First-principles data

## hexagonal dipalladium silicide
r2SCAN + spin-orbit coupling results
remark: The undoped crystal's own electrons and holes change the coefficient by 10 μV/K or more up to 10²¹ per cm³ at 300 K, up to 10²¹ at 600 K and up to 10²¹ at 900 K, and the second set's often at heavier doping and lower temperature too. Those values hang on the overlap, and on giving electrons and holes the same relaxation time. HSE06 gives these bands no gap
thermoelectric power of the undoped crystal at 300 K with density-of-states scattering: -1 μV/K
thermoelectric power of the undoped crystal at 600 K with density-of-states scattering: -2 μV/K
thermoelectric power of the undoped crystal at 900 K with density-of-states scattering: -6 μV/K

## rhombohedral caesium iodate [R3m]
G0W0+BSE results
lowest direct exciton binding energy: 0.881 eV
optical gap (lowest bright exciton): 4.154 eV
RI at 589 nm (incl. excitons): 1.875

## monoclinic Ca2MgB2O6 [C2/m]
HSE06 results
lattice contribution to the a-axis thermal conductivity at 300 K (HSE06 + BTE): 2.83 W/(m·K)
BTE-calculated LTC along the b axis at 300 K using HSE06: 3.27 W/(m·K)
phonon thermal conductivity along c at 300 K from Boltzmann transport calculations with the HSE06 hybrid functional: 2.71 W/(m·K)
phonon mean free path at 50% cumulative lattice thermal conductivity at 300 K (BTE, HSE06): 2.9 nm
HSE06-BTE average κ_lat at 300 K with no isotope scattering: 3.00 W/(m·K)
4-phonon scattering normalised by total scattering for heat-transporting modes at 300 K (phonon Boltzmann equation, HSE06 hybrid DFT): 19.0 %

## trigonal InGeSe3 [P-31m], neutral vacancy on the Ge sublattice, germanium chemical potential at its upper limit
r2SCAN+rVV10 results
change in net magnetic moment: 0.0 Bohr magnetons

## monoclinic InCdF3 [C2/m]
r2SCAN+rVV10 results
hole density-of-states effective mass: 2.0 m_e
effective density of states for holes at T = 300 K: 7e+19 cm^-3
splitting of the top two valence bands: 2.06 eV

## tetragonal In2MgGeN4 [I-4]
r²SCAN results
bulk modulus: 151 GPa

## double perovskite TaScBa2O6, vacancy on the O sublattice
r2SCAN with HSE06 band edges results
remark: further charges may be stable
zero-phonon energy for hole capture at a centre of charge +1: 3.24 eV
average vibrational quantum for hole capture by a center of charge +1: 57 meV
PL band maximum ħω_max for radiative capture of a VBM hole in charge state +1: 2.37 eV

## tetragonal NiLaCa2Ba [P4/mmm]
r²SCAN results
average QTAIM atomic volume of Ba: 44.1 Å³
average QTAIM atomic volume of Ca: 21.0 Å³
average QTAIM atomic volume of La: 46.7 Å³
average QTAIM atomic volume of Ni: 49.7 Å³

## orthorhombic Ni4FeV [Cmmm], with the lattice vectors of VFePd4
PBEsol+DMFT results
highest long-lived on-site d-electron moment in the paramagnetic (PM) phase: 2.202 Bohr magnetons
largest unscreened (instantaneous) d-shell local moment: 2.576 Bohr magnetons

## rhombohedral Nb2S3 [R-3m]
HSE06+D3 results
formation enthalpy: -1.20 eV/atom

## GaAlSe3 [C2/m], sheet, 2 layers
HSE06+D3(BJ) results
remark: doubtful
electron effective mass: 1.16 m_e

## rhombohedral In4ZnP4S [R3m]
r²SCAN results
Kurtz–Perry effective second-harmonic generation coefficient dKP: 45.2 pm/V
maximum SHG coefficient d for parallel pump and harmonic polarizations: 72.1 pm/V
Miller's ratio: 0.099 pm/V

## Na3LaO3 [P-31m]
r²SCAN results
calculated band-gap energy: 3.38 eV

## monoclinic CsV(C2O4)2·6H2O [C2/m]
r2SCAN+U+rVV10 shifted to the HSE06 gap results
index of refraction at 589 nm along a principal axis tilted 16° from a: 1.48
nb(589 nm): 1.55
principal index of refraction at λ = 589 nm with vibration direction 27° from c: 1.71

## Ti3Ru3Ni2Al2 [Amm2], (010) surface, 4.1 Å film
HSEsol results
vacuum work function: 4.39 eV

## tetragonal zinc(II) oxide [I4cm], (110) plane strained biaxially by -4.5%, remaining dimensions unchanged
DD-r2SCANH results
calculated band-gap energy: 3.55 eV
observed: unstrained ZnO (hexagonal): band gap = 3.44 eV (direct, at low temperature)

## monoclinic Ga3ScN4 [Cm], vacancy on the N sublattice, site 2a: 0.06 0 0.71
r2SCAN with HSE06 band edges results
remark: further charges may be stable
zero-phonon transition energy for electron capture by the q = +2 defect: 2.48 eV
relaxation energy for electron capture in charge state +2: 0.75 eV
average phonon energy ⟨ħω⟩ for electron trapping at a defect of charge +2: 41 meV
HR factor S, lower limit (e⁻ capture, charge state +2): 18.5
classical energy barrier to non-radiative electron capture by the defect in charge state +2: 1.00 eV
peak emission energy Eem for electron capture at charge +2 (if radiative): 1.73 eV

## trigonal ZnCuYAs2 [P3m1], 300 K
r²SCAN results
50% thermal conductivity accumulation frequency: 45 cm^-1
90% thermal conductivity accumulation frequency: 90 cm^-1

## Ta5Mn [C2/m]
r²SCAN results
average interband contribution to Im(ε) in the 800–2500 nm range: 34

## rhombohedral NiV3TiZr [R3m]
r2SCAN+rVV10 results
N(E) within ~0.2 eV of EF: 0.916 states/eV per atom

## CoPd8 [I4/mmm], (301) surface, ending in CoPd8 over CoPd8
r²SCAN results
Pd surface-atom displacement along the outward normal, referenced to the slab center: -0.01 angstrom
Co surface-atom displacement along the outward normal, referenced to the slab center: -0.16 angstrom

## orthorhombic HgPb2F6 [Immm]
r²SCAN results
bulk modulus: 78 GPa

## monoclinic NpRbF5 [C2/c]
r2SCAN+U results
formation enthalpy: -3.67 eV/atom

## wurtzite GaN [P63mc], As on N's site next to interstitial Li
r²SCAN results
binding energy ((As_N-Li_i) (q = +2) formed from As_N (q = +1) + Li_i (q = +1), > 0 is attractive): -0.08 eV
binding energy ((As_N-Li_i) (q = +1) formed from As_N (q = 0) + Li_i (q = +1), > 0 is attractive): 0.28 eV